Calculated properties

[r²SCAN+rVV10] Sc2OCl2 (P-3m1): volume of the conventional unit cell (Z = 1) = 85.00 Å³
[r2SCAN] CdSrO2 (P4/mmm): cell volume V = 60.24 Å³, number of formula units Z = 1, volume per atom = 15.06 Å³
[r2SCAN] Sc4InN5 (I4/mmm): cell volume V (20 atoms) = 232.9 Å³
[MS1] Ga2In2TeS3 (Fmm2): cell volume V = 842.6 Å³, number of formula units Z = 4, volume per atom = 26.33 Å³
[r²SCAN+rVV10] NaUVO6 (Cmcm): volume of the unit cell = 1167 Å³, number of atoms in the cell = 72
[HSE06] RbGdS2 (P63/mmc): unit-cell volume = 224.4 Å³, number of formula units Z = 2
[PBEsol] Nb2ScK3O8 (P-3m1): cell volume V = 226.7 Å³, number of formula units Z = 1
[r2SCAN] fluorite-type SrF2: unit cell volume (Z = 4) = 194.8 Å³
[PBEsol] CoRhMnSi (F-43m): cell volume V (16 atoms) = 191.2 Å³, volume per atom = 11.95 Å³
[MACE-MPA-0 (machine-learned potential)] SnInCu10 (C2/m): cell volume = 326.0 Å³, number of formula units Z = 2, volume per atom = 13.59 Å³
[MACE-MPA-0 (machine-learned potential)] In3FeZr2 (P63/mmc) (remark: not the ground state): unit cell volume = 243.6 Å³, number of formula units Z = 2, volume per atom = 20.30 Å³
[r2SCAN] RuInO4 (I41md): unit cell volume (24 atoms) = 282.5 Å³, volume per atom = 11.77 Å³
[r2SCAN] TlMgSbBr6 (P312): volume of the unit cell (Z = 1) = 315.9 Å³
[MACE-MPA-0 (machine-learned potential)] V2Mo3 (R-3m): volume of the conventional unit cell (hexagonal axes, Z = 3) = 222.6 Å³
[PBEsol] SrAu2Al2 (P4/nmm): conventional cell volume (10 atoms) = 208.3 Å³, volume per atom = 20.83 Å³
[HSE06] Ca2Si2AsP3 (C2): conventional cell volume = 356.3 Å³, number of atoms in the cell = 16
[optB88-vdW] Al2SeS (R3m): cell volume (hexagonal axes, 12 atoms) = 287.6 Å³
[PET-OMat-S (machine-learned potential)] Ti4C5 (I4/m): unit cell volume (18 atoms) = 203.1 Å³, volume per atom = 11.28 Å³
[SCAN] Al4SbAs3 (P-43m): cell volume (8 atoms) = 194.8 Å³, volume per atom = 24.36 Å³
[r2SCAN] Sr(BrO3)2·H2O (C2/c): volume of the unit cell (Z = 4) = 632.6 Å³, volume per atom = 13.18 Å³
[r2SCAN] Ru3Ta2La (P4/mmm): conventional cell volume = 107.6 Å³, number of atoms in the cell = 6
[r2SCAN] RuTb2Ge2 (C2/m): cell volume (Z = 4) = 414.4 Å³
[SevenNet-l3i5 (machine-learned potential)] rutile NiF2 (P42/mnm): volume of the conventional unit cell (Z = 2) = 68.97 Å³
[r2SCAN] AlCo2Ta (P4/mmm): cell volume (Z = 1) = 50.26 Å³